Task: estimate the optB88-vdW result for Pb4S2SeTe (Pm).
Answer: unit cell volume 255.8 Å³ and number of atoms in the cell 8

Q: What does r²SCAN give for Zn3Hg2Se2Te3 (Imm2)?
A: The conventional cell volume is 572.3 Å³ and the number of formula units Z is 2.